Computed values

| Crystal | Space group | Functional | Spread of the onset of absorption between polarisations [eV] | Electronic permittivity by independent particles | Limiting solar efficiency of a film 500 nm thick [%] | Absorption coefficient at 589 nm [per μm] |
|---|---|---|---|---|---|---|
| SnNbO4 | Cm | r2SCAN+rVV10 with independent particles and HSE06's gap | 0.29 | 5.49 | 12.3 | 0.00 |